Q: What does r2SCAN+rVV10 give for AcCd3P3 [P63/mmc, no. 194]?
A: The unit cell volume is 349.9 Å³, the number of atoms in the cell is 14 and the volume per atom is 24.99 Å³.

Q: What does PET-OMat-S (machine-learned potential) give for LaCu2Pt3 [Cmmm, no. 65]?
A: The unit cell volume (12 atoms) is 212.2 Å³.

Q: What does r2SCAN give for YHfOF5 [Pmc21, no. 26]?
A: The unit cell volume is 187.4 Å³ and the number of formula units Z is 2.

Q: What does r2SCAN give for VW3O8 [Immm, no. 71]?
A: The unit cell volume is 260.6 Å³ and the number of formula units Z is 2.

Q: What does LDA give for In5AlAs3Bi3 [P3m1]?
A: The unit cell volume (12 atoms) is 371.8 Å³ and the volume per atom is 30.98 Å³.

Q: What does r2SCAN give for caesium tetrafluorobromate [C2/c, no. 15]?
A: The unit cell volume is 511.0 Å³ and the number of atoms in the cell is 24.

Task: estimate the PET-OMAD-S (machine-learned potential) result for BeMgZnTe3 [P3m1].
Answer: unit cell volume (Z = 1) 165.9 Å³

Q: What does PBEsol give for Cs2AgSbI6 [P4/mmm]?
A: The unit cell volume (10 atoms) is 420.2 Å³ and the volume per atom is 42.02 Å³.

Task: estimate the r2SCAN+rVV10 result for Pt2ZrSe6 [P-31m, no. 162].
Answer: unit-cell volume (Z = 1) 217.0 Å³

Task: estimate the PBE result for Na3AgLi4Se4 [P-43m, no. 215].
Answer: conventional cell volume 265.7 Å³, number of formula units Z 1 and volume per atom 22.14 Å³

Q: What does MS1 give for Mg4SiGeO8 [F-43m, no. 216]?
A: The unit cell volume (56 atoms) is 546.5 Å³ and the volume per atom is 9.758 Å³.

Task: estimate the PBEsol result for zinc-blende gallium(III) phosphide.
Answer: volume of the conventional unit cell (Z = 4) 160.7 Å³ and volume per atom 20.09 Å³

Q: What does r2SCAN give for Tl2SeCl4Br2 [I4/mmm, no. 139]?
A: The cell volume is 513.6 Å³ and the number of atoms in the cell is 18.

Task: estimate the PBE result for HoCo3BC3 [P63/m].
Answer: volume of the conventional unit cell 164.8 Å³ and number of formula units Z 2

Task: estimate the BLYP result for wakefieldite (yttrium orthovanadate).
Answer: unit cell volume 335.0 Å³ and number of atoms in the cell 24

Task: estimate the PBEsol result for Na8SnGeO6 [P1].
Answer: unit-cell volume 255.7 Å³, number of atoms in the cell 16 and volume per atom 15.98 Å³

Q: What does HSE06 give for BaHgAsH [P4/nmm, no. 129] (remark: doubtful: it relaxed to a cell whose proportions differ from the given one's by over 8%)?
A: The unit cell volume (8 atoms) is 184.7 Å³.

Q: What does PET-OMat-S (machine-learned potential) give for Mn3AlB4 [Pmmm, no. 47]?
A: The volume of the unit cell is 67.34 Å³ and the number of formula units Z is 1.

Task: estimate the PBEsol result for Ce4IrRuFe2Si4 [I-42m, no. 121].
Answer: unit cell volume 441.7 Å³ and number of formula units Z 2

Task: estimate the rigid-ion Morse (force field) result for MgZn2O3 [I-4m2, no. 119].
Answer: cell volume V (Z = 2) 141.7 Å³

Q: What does MACE-MPA-0+D3(BJ) (machine-learned potential) give for ZrPdGe [Pnma, no. 62]?
A: The unit cell volume is 201.4 Å³ and the number of atoms in the cell is 12.

Q: What does PET-OMat-S (machine-learned potential) give for Li2AlIrO4 [P2/m, no. 10]?
A: The volume of the unit cell is 73.35 Å³, the number of formula units Z is 1 and the volume per atom is 9.168 Å³.

Q: What does HSE06 give for Mg2CdHgTe4 [Pm]?
A: The cell volume is 280.8 Å³, the number of formula units Z is 1 and the volume per atom is 35.10 Å³.

Q: What does PBEsol give for MnCo4Al2In [Pmmm]?
A: The unit cell volume (Z = 1) is 96.78 Å³.

Q: What does r2SCAN give for ScMgAl2 [P4/mmm, no. 123]?
A: The cell volume V is 74.44 Å³ and the number of formula units Z is 1.

Task: estimate the HSE06+D3(BJ) result for Na2PdI6 [R-3, no. 148].
Answer: volume of the conventional unit cell (hexagonal axes) 866.8 Å³ and number of atoms in the cell 27

Q: What does PET-OMAD-S (machine-learned potential) give for Al2AsSb [P3m1, no. 156]?
A: The unit-cell volume is 103.6 Å³ and the number of formula units Z is 1.

Task: estimate the SevenNet-l3i5 (machine-learned potential) result for PdPt2 [P63/mmc, no. 194].
Answer: unit-cell volume (Z = 2) 95.53 Å³

Task: estimate the PBE result for copper indium diselenide [R3m, no. 160].
Answer: volume of the conventional unit cell (hexagonal axes, 12 atoms) 305.2 Å³

Q: What does HSE06 give for BaZn(CO3)F2 [P63/m]?
A: The unit cell volume (Z = 2) is 204.6 Å³.

Task: estimate the r2SCAN result for Cs2I3O8(IO3) [P63, no. 173].
Answer: volume of the conventional unit cell (Z = 2) 642.3 Å³ and volume per atom 18.89 Å³

Task: estimate the PBE result for UScBi2 [R-3m, no. 166].
Answer: volume of the unit cell (hexagonal axes) 357.4 Å³ and number of formula units Z 3